Simulation summary

Pm-3m ScPd3(110)/Fm-3m Li2Te(111) interface
functional: r2SCAN+rVV10
remark: this method failed a lab check: work of separation
work of separation per unit area: 1.52 J m⁻²

Mg2BeHgZn2S6 (space group C2)
functional: LDA
remark: doubtful: it includes the strain energy of another functional's geometry
formation energy: -1.02 eV atom⁻¹

RbLa4Sb2AsTe2 (space group R3m)
functional: r2SCAN+rVV10
formation energy: -1.65 eV atom⁻¹

Sr2AlGeP (space group P21/m)
functional: r2SCAN+rVV10
effective hole mass parallel to b: 0.10 m_e
hole effective mass at 7° from the c axis: 0.82 m_e
hole effective mass at 7° from the a* axis: 2.0 m_e

ordered Mg0.2Cd0.4Hg0.4S (space group R3m), at 4 GPa
functional: HSE06
computed electronic band gap: 1.54 eV

Bi2ScInO6 (space group R3)
functional: r2SCAN
ε_s: 34.0

ordered Zn2Ta0.5Nb0.5N3 (space group Cm)
functional: AM05
formation energy: -0.64 eV atom⁻¹

NbPd2Te3 (space group P21/m)
functional: r2SCAN+rVV10
exfoliation energy per unit area: 25.2 meV/Å²
exfoliation energy: 91 meV atom⁻¹
monolayer density of states at the Fermi level: 0.30 per eV per atom
monolayer WF: 4.92 eV
vertical distance between the top and bottom atoms of a layer: 4.06 angstrom